First-principles data

SevenNet-l3i5 (machine-learned potential) run on YRu4As6P6 [R-3] finished: mean atomic volume = 16.9 Å³ per atom
r2SCAN+rVV10 run on Ca2SbAs2 [P4/mbm] finished: ħω_p (intraband, unscreened) = 3.15 eV, smallest principal Drude plasma energy ħω_p = 2.26 eV, lowest plasmon frequency = 1.68 eV, photon-energy span of the clear window above the plasmon = 0.11 eV, plasmonic figure of merit −ε′/ε″ at 633 nm = 0.08, solar absorptivity of the opaque material = 42 %
r2SCAN+rVV10 run on trigonal Mg3Ge2O9H4 [P31m, no. 157] finished: electric field gradient Vzz at Mg = 0.85 ×10²¹ V/m², η of the EFG at Mg = 0.33, magnitude of CQ(Mg) = 4.07 MHz, highest Mg NQR frequency = 1.20 MHz, electric field gradient Vzz at Ge = -6.09 ×10²¹ V/m², η of the EFG at Ge = 0.00
r2SCAN run on trigonal AlAsO4 [P3121, no. 152], calculated at 300 K finished: phonon thermal conductivity (κph) = 4.5 W/(m K), lattice thermal conductivity κl in the absence of isotopic disorder = 4.5 W/(m K), lattice thermal conductivity of a polycrystal with 100 nm grains = 3.2 W/(m K), lattice thermal diffusivity (D_lat) = 2.2 mm²/s, volumetric heat capacity at constant volume = 2.01 MJ/(m³ K), heat-capacity-weighted relative anharmonic linewidth (% of phonon frequency) = 1.9